With HISS, we obtain for In5AlGa2N8 in Cm an enthalpy of mixing ΔH_mix from the Cm end members In5Al3N8 and In5Ga3N8 of 1.392 meV per atom.